Calculated properties

Crystal & Symmetry & Theory & Result \\
\hline
tetragonal Li3 N3 U1 & I4mm, tetragonal & r²SCAN & mean atomic volume 12 Å3/atom \\
orthorhombic Al5 Ru1 & Pmmm, orthorhombic & PBEsol & K$_{0}$ 124 GPa \\